First-principles data

r2SCAN with spin–orbit coupling run on CuAu-type CuInTe₂ (remark: The undoped crystal's own electrons and holes change the coefficient by 10 μV/K or more up to 10¹⁸ per cm³ at 300 K, up to 10¹⁹ at 600 K and up to 10²⁰ at 900 K, and the second set's often at heavier doping and lower temperature too. Those values, of which some even have their sign reversed, hang on the gap, and on giving electrons and holes the same relaxation time. r2SCAN usually makes a gap too narrow. HSE06 gives these bands a gap of 0.63 eV) finished: thermopower S (undoped, T = 300 K) = -254 μV/K, thermopower S (undoped, T = 600 K) = -149 μV/K, thermopower S (undoped, T = 900 K) = -116 μV/K
HSE06 with spin–orbit coupling run on Cu₂CdSiSe₄ (No. 121) finished: thermopower S (undoped, T = 900 K) = -532 μV/K
r2SCAN with spin–orbit coupling run on cooperite (PtS) (remark: The undoped crystal's own electrons and holes change the coefficient by 10 μV/K or more up to 10¹⁸ per cm³ at 600 K and up to 10¹⁹ at 900 K, and the second set's often at heavier doping and lower temperature too. Those values, of which some even have their sign reversed, hang on the gap, and on giving electrons and holes the same relaxation time. r2SCAN usually makes a gap too narrow. HSE06 gives these bands a gap of 1.48 eV) finished: S_a (undoped, 600 K) = 136 μV/K, S_a (undoped, 900 K) = 55 μV/K, undoped thermopower at 600 K with ∇T along c = -621 μV/K, undoped thermopower at 900 K with ∇T along c = -466 μV/K
r2SCAN with spin–orbit coupling run on AuGa₅Te₈ (No. 5) (remark: The undoped crystal's own electrons and holes change the coefficient by 10 μV/K or more up to 10¹⁸ per cm³ at 300 K, up to 10¹⁹ at 600 K and up to 10²⁰ at 900 K, and the second set's often at heavier doping and lower temperature too. Those values, of which some even have their sign reversed, hang on the gap, and on giving electrons and holes the same relaxation time. r2SCAN usually makes a gap too narrow. HSE06 gives these bands a gap of 0.44 eV) finished: undoped Seebeck coefficient along the best-conducting direction at 300 K = -130 μV/K, undoped Seebeck coefficient along the best-conducting direction at 600 K = -134 μV/K, undoped Seebeck coefficient along the best-conducting direction at 900 K = -118 μV/K, Seebeck coefficient α without doping (second most conductive axis, T = 300 K) = -89 μV/K, Seebeck coefficient α without doping (second most conductive axis, T = 600 K) = -41 μV/K, Seebeck coefficient α without doping (second most conductive axis, T = 900 K) = -43 μV/K
HSE06 with spin–orbit coupling run on BaPtS₂ (No. 63) finished: S_a (undoped, 600 K) = -747 μV/K, S_a (undoped, 900 K) = -629 μV/K, S_b (undoped, 600 K) = -892 μV/K, S_b (undoped, 900 K) = -660 μV/K, undoped thermopower at 600 K with ∇T along c = 188 μV/K, undoped thermopower at 900 K with ∇T along c = 124 μV/K
HSE06 with spin–orbit coupling run on GeSb₂Te₄ (No. 160) finished: thermopower S (undoped, T = 300 K) = 15 μV/K, thermopower S (undoped, T = 600 K) = 19 μV/K, thermopower S (undoped, T = 900 K) = 16 μV/K
r2SCAN with spin–orbit coupling run on Ag₂CuPSe₄ (No. 82) (remark: The undoped crystal's own electrons and holes change the coefficient by 10 μV/K or more up to 10¹⁸ per cm³ at 600 K and up to 10¹⁹ at 900 K, and the second set's often at heavier doping and lower temperature too. Those values, of which some even have their sign reversed, hang on the gap, and on giving electrons and holes the same relaxation time. r2SCAN usually makes a gap too narrow. HSE06 gives these bands a gap of 1.22 eV) finished: thermopower S (undoped, T = 600 K) = -334 μV/K, thermopower S (undoped, T = 900 K) = -218 μV/K
r2SCAN with spin–orbit coupling run on K₂PtAs₂ (No. 63) (remark: The undoped crystal's own electrons and holes change the coefficient by 10 μV/K or more up to 10¹⁸ per cm³ at 300 K, up to 10²⁰ at 600 K and up to 10²⁰ at 900 K, and the second set's often at heavier doping and lower temperature too. Those values hang on the gap, and on giving electrons and holes the same relaxation time. r2SCAN usually makes a gap too narrow. HSE06 gives these bands a gap of 0.86 eV) finished: thermopower S (undoped, T = 300 K) = 105 μV/K, thermopower S (undoped, T = 600 K) = 47 μV/K, thermopower S (undoped, T = 900 K) = 24 μV/K
r2SCAN with spin–orbit coupling run on rutile SnO2 (P42/mnm) finished: thermopower S (undoped, T = 900 K) = -814 μV/K
HSE06 with spin–orbit coupling run on wurtzite AlSb finished: thermopower S (undoped, T = 900 K) = -310 μV/K
r2SCAN with spin–orbit coupling run on Cu₃NbSe₂S₂ (No. 35) finished: S_a (undoped, 900 K) = 32 μV/K, S_b (undoped, 900 K) = 165 μV/K, undoped thermopower at 900 K with ∇T along c = 66 μV/K
r2SCAN with spin–orbit coupling run on AgBiZnO₄ (No. 74) (remark: The undoped crystal's own electrons and holes change the coefficient by 10 μV/K or more up to 10²¹ per cm³ at 300 K, up to 10²¹ at 600 K and up to 10²¹ at 900 K, and the second set's often at heavier doping and lower temperature too. Those values, of which some even have their sign reversed, hang on the overlap, and on giving electrons and holes the same relaxation time. r2SCAN can close a real gap. HSE06 gives these bands a gap of 0.37 eV; The holes are so heavy that they may hop rather than move in bands, which the calculation assumes) finished: thermopower S (undoped, T = 300 K) = -32 μV/K, thermopower S (undoped, T = 600 K) = -59 μV/K, thermopower S (undoped, T = 900 K) = -69 μV/K
r2SCAN with spin–orbit coupling run on K₂AgVS₄ (No. 70) finished: S_a (undoped, 900 K) = 825 μV/K, undoped thermopower at 900 K with ∇T along c = 447 μV/K
HSE06 with spin–orbit coupling run on BaMg2Pb2 (P4/nmm) finished: S_a (undoped, 600 K) = -39 μV/K, S_a (undoped, 900 K) = -47 μV/K, undoped thermopower at 600 K with ∇T along c = 62 μV/K, undoped thermopower at 900 K with ∇T along c = 80 μV/K
r2SCAN with spin–orbit coupling run on AgBiMo₂O₈ (No. 119) finished: S_a (undoped, 900 K) = -708 μV/K, undoped thermopower at 900 K with ∇T along c = -977 μV/K
r2SCAN with spin–orbit coupling run on Mg₂Rh₅BeB₂ (No. 127) (remark: The undoped crystal's own electrons and holes change the coefficient by 10 μV/K or more up to 10²¹ per cm³ at 300 K, up to 10²¹ at 600 K and up to 10²¹ at 900 K, and the second set's often at heavier doping and lower temperature too. Those values hang on the overlap, and on giving electrons and holes the same relaxation time. r2SCAN can close a real gap) finished: S_a (undoped, 300 K) = -9 μV/K, S_a (undoped, 600 K) = -13 μV/K, S_a (undoped, 900 K) = -12 μV/K, undoped thermopower at 300 K with ∇T along c = 6 μV/K, undoped thermopower at 600 K with ∇T along c = 11 μV/K, undoped thermopower at 900 K with ∇T along c = 16 μV/K
r2SCAN with spin–orbit coupling run on RhSi (No. 14) (remark: The undoped crystal's own electrons and holes change the coefficient by 10 μV/K or more up to 10²⁰ per cm³ at 300 K, up to 10²¹ at 600 K and up to 10²¹ at 900 K, and the second set's often at heavier doping and lower temperature too. Those values, of which some even have their sign reversed, hang on the overlap, and on giving electrons and holes the same relaxation time. HSE06 gives these bands no gap) finished: undoped Seebeck coefficient along the best-conducting direction at 300 K = -8 μV/K, undoped Seebeck coefficient along the best-conducting direction at 600 K = -21 μV/K, undoped Seebeck coefficient along the best-conducting direction at 900 K = -32 μV/K, Seebeck coefficient α without doping (second most conductive axis, T = 300 K) = -19 μV/K, Seebeck coefficient α without doping (second most conductive axis, T = 600 K) = -34 μV/K, Seebeck coefficient α without doping (second most conductive axis, T = 900 K) = 15 μV/K
HSE06 with spin–orbit coupling run on BiInS₂ (No. 166) finished: thermopower S (undoped, T = 300 K) = -1 μV/K, thermopower S (undoped, T = 600 K) = -3 μV/K, thermopower S (undoped, T = 900 K) = -5 μV/K
r2SCAN with spin–orbit coupling run on BaCuScTeSe₂ (No. 63) (remark: The undoped crystal's own electrons and holes change the coefficient by 10 μV/K or more up to 10¹⁸ per cm³ at 600 K and up to 10¹⁹ at 900 K, and the second set's often at heavier doping and lower temperature too. Those values hang on the gap, and on giving electrons and holes the same relaxation time. r2SCAN usually makes a gap too narrow. HSE06 gives these bands a gap of 0.93 eV) finished: undoped thermopower at 300 K with ∇T along c = 514 μV/K, undoped thermopower at 600 K with ∇T along c = 303 μV/K, undoped thermopower at 900 K with ∇T along c = 242 μV/K
r2SCAN with spin–orbit coupling run on ordered ZnGeAs₁.₅P₀.₅ (No. 5) (remark: The undoped crystal's own electrons and holes change the coefficient by 10 μV/K or more up to 10¹⁸ per cm³ at 900 K, and the second set's often at heavier doping and lower temperature too. Those values hang on the gap, and on giving electrons and holes the same relaxation time. r2SCAN usually makes a gap too narrow. HSE06 gives these bands a gap of 1.30 eV) finished: undoped Seebeck coefficient along the best-conducting direction at 600 K = -432 μV/K, undoped Seebeck coefficient along the best-conducting direction at 900 K = -273 μV/K, Seebeck coefficient α without doping (second most conductive axis, T = 600 K) = -329 μV/K, Seebeck coefficient α without doping (second most conductive axis, T = 900 K) = -200 μV/K, Seebeck coeff. (intrinsic, 3rd most conductive direction, 600 K) = -412 μV/K, Seebeck coeff. (intrinsic, 3rd most conductive direction, 900 K) = -257 μV/K
r2SCAN with spin–orbit coupling run on Ba2InSbSe5 (Cmc21) (remark: The undoped crystal's own electrons and holes change the coefficient by 10 μV/K or more up to 10¹⁸ per cm³ at 900 K, and the second set's often at heavier doping and lower temperature too. Those values hang on the gap, and on giving electrons and holes the same relaxation time. r2SCAN usually makes a gap too narrow. HSE06 gives these bands a gap of 1.45 eV) finished: thermopower S (undoped, T = 600 K) = -356 μV/K, thermopower S (undoped, T = 900 K) = -233 μV/K
r2SCAN with spin–orbit coupling run on ScTaS₄ (No. 10) (remark: The undoped crystal's own electrons and holes change the coefficient by 10 μV/K or more up to 10¹⁸ per cm³ at 300 K, up to 10¹⁹ at 600 K and up to 10²⁰ at 900 K, and the second set's often at heavier doping and lower temperature too. Those values, of which some even have their sign reversed, hang on the gap, and on giving electrons and holes the same relaxation time. r2SCAN usually makes a gap too narrow. HSE06 gives these bands a gap of 0.70 eV) finished: thermopower S (undoped, T = 300 K) = -133 μV/K, thermopower S (undoped, T = 600 K) = -79 μV/K, thermopower S (undoped, T = 900 K) = -52 μV/K
HSE06 with spin–orbit coupling run on BaIn₂P₂ (No. 11) finished: thermopower S (undoped, T = 600 K) = -330 μV/K, thermopower S (undoped, T = 900 K) = -206 μV/K
HSE06 with spin–orbit coupling run on anti-K2NiF4-type Ba₄As₂O finished: S_a (undoped, 600 K) = -240 μV/K, S_a (undoped, 900 K) = -267 μV/K, undoped thermopower at 600 K with ∇T along c = -582 μV/K, undoped thermopower at 900 K with ∇T along c = -440 μV/K
r2SCAN with spin–orbit coupling run on Ag2HgGeO4 (Fmm2) (remark: The undoped crystal's own electrons and holes change the coefficient by 10 μV/K or more up to 10²¹ per cm³ at 300 K, up to 10²¹ at 600 K and up to 10²¹ at 900 K, and the second set's often at heavier doping and lower temperature too. Those values, of which some even have their sign reversed, hang on the overlap, and on giving electrons and holes the same relaxation time. r2SCAN can close a real gap. HSE06 gives these bands a gap of 0.81 eV) finished: S_a (undoped, 300 K) = -12 μV/K, S_a (undoped, 600 K) = -43 μV/K, S_a (undoped, 900 K) = -61 μV/K, S_b (undoped, 300 K) = -18 μV/K, S_b (undoped, 600 K) = -43 μV/K, S_b (undoped, 900 K) = -58 μV/K
r2SCAN with spin–orbit coupling run on Cu₂C₃N₃H₃I₂ (No. 36) (remark: The undoped crystal's own electrons and holes change the coefficient by 10 μV/K or more up to 10¹⁹ per cm³ at 900 K, and the second set's often at heavier doping and lower temperature too. Those values hang on the gap, and on giving electrons and holes the same relaxation time. r2SCAN usually makes a gap too narrow. HSE06 gives these bands a gap of 2.00 eV) finished: thermopower S (undoped, T = 600 K) = 364 μV/K, thermopower S (undoped, T = 900 K) = 319 μV/K
r2SCAN with spin–orbit coupling run on Cu₂ZnSiSe₂S₂ (No. 5) finished: thermopower S (undoped, T = 900 K) = -484 μV/K
HSE06 with spin–orbit coupling run on Zr₆O₁₁ (No. 25) finished: thermopower S (undoped, T = 600 K) = 50 μV/K, thermopower S (undoped, T = 900 K) = 24 μV/K
r2SCAN with spin–orbit coupling run on TmAgSi (P-62m) (remark: The undoped crystal's own electrons and holes change the coefficient by 10 μV/K or more up to 10²¹ per cm³ at 300 K, up to 10²¹ at 600 K and up to 10²¹ at 900 K, and the second set's often at heavier doping and lower temperature too. Those values, of which some even have their sign reversed, hang on the overlap, and on giving electrons and holes the same relaxation time. r2SCAN can close a real gap. In the DFT code and without spin-orbit coupling, HSE06 gives these bands no gap) finished: S_a (undoped, 300 K) = -6 μV/K, S_a (undoped, 600 K) = 1 μV/K, S_a (undoped, 900 K) = 13 μV/K, undoped thermopower at 300 K with ∇T along c = -21 μV/K, undoped thermopower at 600 K with ∇T along c = -25 μV/K, undoped thermopower at 900 K with ∇T along c = -20 μV/K
r2SCAN with spin–orbit coupling run on CaAl2Si2-type BaMg2As2 (P-3m1) finished: S_a (undoped, 900 K) = -376 μV/K, undoped thermopower at 900 K with ∇T along c = 454 μV/K
HSE06 with spin–orbit coupling run on AgGa₂AsSe₂ (No. 119) finished: S_a (undoped, 600 K) = -526 μV/K, S_a (undoped, 900 K) = -350 μV/K, undoped thermopower at 600 K with ∇T along c = -512 μV/K, undoped thermopower at 900 K with ∇T along c = -370 μV/K
r2SCAN with spin–orbit coupling run on Ba₃As₂P (No. 189) (remark: The undoped crystal's own electrons and holes change the coefficient by 10 μV/K or more up to 10¹⁸ per cm³ at 600 K and up to 10²⁰ at 900 K, and the second set's often at heavier doping and lower temperature too. Those values, of which some even have their sign reversed, hang on the gap, and on giving electrons and holes the same relaxation time. r2SCAN usually makes a gap too narrow. HSE06 gives these bands a gap of 0.91 eV) finished: thermopower S (undoped, T = 300 K) = -629 μV/K, thermopower S (undoped, T = 600 K) = -477 μV/K, thermopower S (undoped, T = 900 K) = -363 μV/K